r²SCAN predicts that orthorhombic GdScO3 has a S11 at 0 K of 4.16 1/TPa, a S22 at 0 K of 5.57 1/TPa, a S33 at 0 K of 4.49 1/TPa, a S12 at 0 K of -1.50 1/TPa, a S13 at 0 K of -1.21 1/TPa and a S23 at 0 K of -1.49 1/TPa.